First-principles data

crystal	space group	case	method	remark	result	lab value
CrPtPdNi	F222, #22	-	r²SCAN	doubtful	DOS near E<sub>F</sub> (about ±0.4 eV) 0.918 states/eV per atom; largest atomic spin magnetic moment 3.111 μB	-
millerite (NiS)	R3m, #160	-	PBE0	-	E<sub>form</sub> -0.58 eV atom⁻¹	formation enthalpy -82 kJ/mol (millerite, 298.15 K)
HgBr<sub>2</sub>	P-3m1, #164	hole carriers	HSE06+SOC	-	Seebeck coefficient at 300 K and a carrier concentration of 1e+18 cm⁻³ 542 μV K⁻¹; Seebeck coefficient at 300 K and a carrier concentration of 1e+19 cm⁻³ 351 μV K⁻¹; Seebeck coefficient at 300 K and a carrier concentration of 1e+20 cm⁻³ 211 μV K⁻¹; Seebeck coefficient at 300 K and a carrier concentration of 1e+21 cm⁻³ 129 μV K⁻¹	-
Sr<sub>3</sub>Al<sub>3</sub>N<sub>5</sub>	P-1, #2	-	r²SCAN	-	formation energy relative to the convex hull 0.0 meV/atom; cohesive energy 4.94 eV atom⁻¹; density ρ 4.26 g/cm^3	-
Li<sub>2</sub>PtH<sub>6</sub>	Fm-3m, #225	+3.6% biaxial strain in the (001) plane, other dimensions held	r²SCAN	-	softest optical mode frequency at q = 0 (negative if unstable) -135.9 cm^-1; ⟨ε<sub>∞</sub>⟩ 3.663; n<sub>avg</sub> (long-wavelength limit, mean over directions) 1.914; birefringence Δn (n<sub>e</sub> − n<sub>o</sub>) -0.001	-
Ca<sub>2</sub>Au<sub>6</sub>Sn	P-3m1, #164	-	r²SCAN	metallic, and in good metals electrons carry most of the heat	Pugh's ductility index (B/G) 5.52; v<sub>l</sub> 3.04 km s⁻¹; transverse sound velocity 1.16 km s⁻¹; average elastic wave velocity v<sub>m</sub> 1.32 km s⁻¹; Debye temperature 141 K; theoretical minimum κ<sub>L</sub> 0.38 W/m·K	-
PuAuBi<sub>2</sub>	P4/nmm, #129	-	r2SCAN+rVV10	-	n(Pu 6d) per atom summed over filled states 2.4; n(Pu 5f) per atom summed over filled states 5.5; band center ε_5f − E<sub>F</sub> of occupied Pu states -0.92 eV; n(Au 5d) per atom summed over filled states 9.6; band center ε_5d − E<sub>F</sub> of occupied Au states -4.74 eV; n(Bi 6s) per atom summed over filled states 1.7	-
ZnAlPS	R3m, #160	-	r²SCAN	signs depend on the cell's orientation	r33 Pockels coefficient -1.09 pm/V; r22 Pockels coefficient 1.09 pm/V; r51 Pockels coefficient 1.01 pm/V; r13 Pockels coefficient 0.93 pm/V	-